BaYGa3O7 (Cmm2, no. 35)
functional: r2SCAN
elastic constant (C44): 18.8 GPa
elastic constant (C55): 51.4 GPa
elastic constant (C66): 39.1 GPa

La2Ag3AuZn4 (P-4m2)
functional: r2SCAN
remark: elastically unstable
elastic constant (C11): 94.7 GPa
elastic constant (C12): 64.8 GPa
elastic constant (C13): 75.8 GPa
elastic constant (C33): 87.1 GPa
elastic constant (C44): 2.9 GPa
elastic constant (C66): -9.0 GPa

Sr2CeTa2N6 (I4/mmm, no. 139)
functional: r2SCAN
elastic constant (C11): 270 GPa
elastic constant (C12): 138 GPa
elastic constant (C13): 94.6 GPa
elastic constant (C33): 218 GPa
elastic constant (C44): 65.5 GPa
elastic constant (C66): 140 GPa

BiOsSe (P21/c)
functional: r2SCAN
elastic constant (C44): 76.6 GPa
elastic constant (C55): 74.2 GPa
elastic constant (C66): 96.1 GPa
elastic constant (C15): 14.0 GPa
elastic constant (C25): -17.9 GPa
elastic constant (C35): -3.6 GPa

C26H29HgNO3 (P1)
functional: r2SCAN+rVV10
elastic constant (C45): 1.9 GPa
elastic constant (C46): 0.5 GPa
elastic constant (C56): -0.4 GPa

CaCoP2O7 (P-1, no. 2)
functional: r2SCAN+U
elastic constant (C11): 78.3 GPa
elastic constant (C12): 69.2 GPa
elastic constant (C13): 51.8 GPa
elastic constant (C22): 162 GPa
elastic constant (C23): 52.4 GPa
elastic constant (C33): 190 GPa

Mn2NbV3O12 (P1, no. 1)
functional: r2SCAN+U
elastic constant (C11): 165 GPa
elastic constant (C12): 55.3 GPa
elastic constant (C13): 91.7 GPa
elastic constant (C22): 122 GPa
elastic constant (C23): 72.4 GPa
elastic constant (C33): 233 GPa

Ca2Au4ZnSi3 (P-4m2)
functional: r2SCAN
elastic constant (C11): 154 GPa
elastic constant (C12): 51.3 GPa
elastic constant (C13): 87.3 GPa
elastic constant (C33): 147 GPa
elastic constant (C44): 31.3 GPa
elastic constant (C66): 22.6 GPa

C28H32Br2CuN8O2 (P-1)
functional: r2SCAN+rVV10
elastic constant (C45): 2.0 GPa
elastic constant (C46): 0.4 GPa
elastic constant (C56): 0.3 GPa

CuHgSI (Pna21, no. 33)
functional: r2SCAN+rVV10 and r2SCAN
elastic constant (C44): 11.2 GPa
elastic constant (C55): 11.5 GPa
elastic constant (C66): 13.1 GPa

Ca2CoRhO6 (P-1, no. 2)
functional: r2SCAN+U
elastic constant (C11): 242 GPa
elastic constant (C12): 141 GPa
elastic constant (C13): 129 GPa
elastic constant (C22): 250 GPa
elastic constant (C23): 129 GPa
elastic constant (C33): 245 GPa